Calculated properties

1. monoclinic Pa2N3Cl (#12): r²SCAN+rVV10 principal EFG component Vzz at the Cl site 2.01 ×10²¹ V/m², asymmetry parameter η of the Cl EFG tensor 0.59, magnitude of the Cl quadrupole coupling constant 3.97 MHz, highest-frequency Cl NQR line 2.10 MHz
2. monoclinic Hf2CuBi (#11): r²SCAN principal EFG component Vzz at the Cu site -5.13 ×10²¹ V/m², asymmetry parameter η of the Cu EFG tensor 0.00, magnitude of the Cu quadrupole coupling constant 27.3 MHz, highest-frequency Cu NQR line 13.7 MHz, principal EFG component Vzz at the Bi site -10.1 ×10²¹ V/m², asymmetry parameter η of the Bi EFG tensor 0.79
3. SrScPd2Al (I-4m2): r²SCAN principal EFG component Vzz at the Sr site 5.06 ×10²¹ V/m², asymmetry parameter η of the Sr EFG tensor 0.00, magnitude of the Sr quadrupole coupling constant 37.3 MHz, highest-frequency Sr NQR line 6.22 MHz, principal EFG component Vzz at the Sc site 3.40 ×10²¹ V/m², asymmetry parameter η of the Sc EFG tensor 0.00
4. BaLaSb2S6 (P21/c): r²SCAN+rVV10 principal EFG component Vzz at the Ba site 8.18 ×10²¹ V/m², asymmetry parameter η of the Ba EFG tensor 0.49, magnitude of the Ba quadrupole coupling constant 46.7 MHz, highest-frequency Ba NQR line 24.3 MHz, principal EFG component Vzz at the La site -6.81 ×10²¹ V/m², asymmetry parameter η of the La EFG tensor 0.76
5. monoclinic C10H8Cl2I2N2Pt (#15): r²SCAN+rVV10 principal EFG component Vzz at the N site -3.56 ×10²¹ V/m², asymmetry parameter η of the N EFG tensor 0.04, magnitude of the N quadrupole coupling constant 1.76 MHz, highest-frequency N NQR line 1.34 MHz, principal EFG component Vzz at the I site 116 ×10²¹ V/m², asymmetry parameter η of the I EFG tensor 0.08
6. hexagonal ordered ScGa1.5Al0.5 (#194): r²SCAN principal EFG component Vzz at the Sc site -0.04 ×10²¹ V/m², principal EFG component Vzz at the Ga site 3.79 ×10²¹ V/m², asymmetry parameter η of the Ga EFG tensor 0.61, magnitude of the Ga quadrupole coupling constant 15.7 MHz, highest-frequency Ga NQR line 8.31 MHz, principal EFG component Vzz at the Al site 1.80 ×10²¹ V/m²
7. rhombohedral TiCr2Co9 (#160): r²SCAN principal EFG component Vzz at the Ti site -0.94 ×10²¹ V/m², asymmetry parameter η of the Ti EFG tensor 0.00, magnitude of the Ti quadrupole coupling constant 5.61 MHz, highest-frequency Ti NQR line 1.20 MHz
8. LaGa2Al3 (C2/m): r²SCAN principal EFG component Vzz at the La site 2.04 ×10²¹ V/m², asymmetry parameter η of the La EFG tensor 0.73, magnitude of the La quadrupole coupling constant 10.2 MHz, highest-frequency La NQR line 2.05 MHz
9. triclinic AgC3O2N4H3 (#2): r²SCAN+rVV10 principal EFG component Vzz at the Ag site 11.1 ×10²¹ V/m², asymmetry parameter η of the Ag EFG tensor 0.55
10. monoclinic CsK4Pu3O12 (#12): r²SCAN+U principal EFG component Vzz at the Cs site -3.16 ×10²¹ V/m², asymmetry parameter η of the Cs EFG tensor 0.15, magnitude of the Cs quadrupole coupling constant 0.262 MHz, highest-frequency Cs NQR line 0.056 MHz
11. rhombohedral LaMgPd4Zn2 (#166): r²SCAN principal EFG component Vzz at the La site -14.8 ×10²¹ V/m², asymmetry parameter η of the La EFG tensor 0.00, magnitude of the La quadrupole coupling constant 73.9 MHz, highest-frequency La NQR line 15.8 MHz, principal EFG component Vzz at the Mg site -0.11 ×10²¹ V/m², asymmetry parameter η of the Mg EFG tensor 0.00
12. hexagonal Zr3Ni2CuAl3 (#189): r²SCAN principal EFG component Vzz at the Zr site 4.95 ×10²¹ V/m², asymmetry parameter η of the Zr EFG tensor 0.84, magnitude of the Zr quadrupole coupling constant 21.1 MHz, highest-frequency Zr NQR line 5.73 MHz, principal EFG component Vzz at the Ni site 2.91 ×10²¹ V/m², asymmetry parameter η of the Ni EFG tensor 0.00
13. tetragonal C12H28BrN (#82): r²SCAN+rVV10 principal EFG component Vzz at the N site 0.132 ×10²¹ V/m², asymmetry parameter η of the N EFG tensor 0.00, magnitude of the N quadrupole coupling constant 0.065 MHz, highest-frequency N NQR line 0.049 MHz, principal EFG component Vzz at the Br site 0.20 ×10²¹ V/m², asymmetry parameter η of the Br EFG tensor 0.00
14. triclinic K2Np3O8(TeO3)2 (#2): r²SCAN+U principal EFG component Vzz at the K site -0.63 ×10²¹ V/m², asymmetry parameter η of the K EFG tensor 0.82, magnitude of the K quadrupole coupling constant 0.920 MHz, highest-frequency K NQR line 0.509 MHz, principal EFG component Vzz at the Te site -47.5 ×10²¹ V/m², asymmetry parameter η of the Te EFG tensor 0.25
15. orthorhombic Cs2TcO4 (#62): r²SCAN principal EFG component Vzz at the Tc site -8.42 ×10²¹ V/m², asymmetry parameter η of the Tc EFG tensor 0.10, magnitude of the Tc quadrupole coupling constant 26.3 MHz, highest-frequency Tc NQR line 4.37 MHz
16. trigonal CsNaZrCl6 (#163): r²SCAN+rVV10 principal EFG component Vzz at the Cl site 5.92 ×10²¹ V/m², asymmetry parameter η of the Cl EFG tensor 0.09, magnitude of the Cl quadrupole coupling constant 11.7 MHz, highest-frequency Cl NQR line 5.86 MHz